DFT results

According to r2SCAN+D3(BJ), NaIrS2 (P-3m1) has an average volume per atom of 17.6 Å3/atom.
At the PET-MAD-S 1.6 (machine-learned potential) level, V3Mo3Sn2 (R-3) (2/2 superlattice) shows a formation energy from the elements of -0.07 eV atom⁻¹.